compound; symmetry; case; functional; remark; result
triclinic CdHg6Te7; P1; Cd(Hg)^0 (site 4 of 6), 28-atom cell, from the pure elements; mBEEF; doubtful: it includes the strain energy of another functional's geometry; defect formation energy -0.55 eV
triclinic NiGaO3; P-1; -; r²SCAN+U; -; ΔE_f -1.50 eV/atom
tetragonal UCl4F; I4/m; -; r²SCAN+rVV10; -; "average Bader volume of U 17.1 Å^3; average Bader volume of Cl 32.7 Å^3; average Bader volume of F 16.1 Å^3"
rhombohedral Ca3UO6; R-3; -; r²SCAN shifted to the HSE06 gap+SOC; -; "ordinary refractive index at 589 nm 1.91; index of refraction for c-polarized light (589 nm) 1.89"
cubic Er4PdGa12; Im-3m; -; r2SCAN meta-GGA; -; "Er 5d orbital occupancy per atom 2.4; occupied Er 5d band centre relative to E_F -2.88 eV; Pd 4d orbital occupancy per atom 9.2; occupied Pd 4d band centre relative to E_F -4.05 eV; Ga 4s orbital occupancy per atom 1.0; occupied Ga 4s band centre relative to E_F -6.52 eV"
tetragonal NaBH4; P4_2/nmc; Cu(i), in the growth that favours it most; r²SCAN with HSE06 band edges; further charges may be stable; "defect formation energy at the valence band maximum (q = +3) -3.78 eV; defect formation energy at the valence band maximum (q = +2) -3.04 eV; defect formation energy at the valence band maximum (q = +1) -2.10 eV; defect formation energy at the valence band maximum (q = 0) 4.09 eV"
RbTmO2; R-3m; -; r2SCAN meta-GGA; -; "maximum phonon wavenumber 525 cm⁻¹; highest longitudinal-optic mode frequency at the Brillouin zone centre 509 cm⁻¹; centroid of the phonon DOS 246 cm⁻¹; Debye temperature Θ_D based on the mean phonon frequency ⟨ω⟩ 472 K; largest gap in the phonon spectrum 39 cm⁻¹; ZPVE 45.7 meV per atom"
hexagonal Rb2Ag2SeTe; P-6m2; -; ωB97X; -; calculated E_g^dir 4.772 eV
orthorhombic BaNi5Ge3; Cmcm; -; r2SCAN meta-GGA; -; "imaginary dielectric function ε_2 (interband only) at 3 eV 7.6; imaginary dielectric function ε_2 (interband only) at 5 eV 6.6"
cubic Ca4Ga6O13; I-43m; on the lattice of Ca4Al6O13; HSE12s; -; calculated energy gap 5.45 eV
Ca2N on 6H-SiC(000-1); -; -; r²SCAN with HSE06 band edges; this method failed its lab check; "n-type SBH 2.68 eV; p-type SBH 0.23 eV"
rhombohedral Ag2MgHgCl6; R3; -; r2SCAN meta-GGA; -; "m_e* (∥ ab) 0.42 m0; conduction-band effective mass along c 0.45 m0"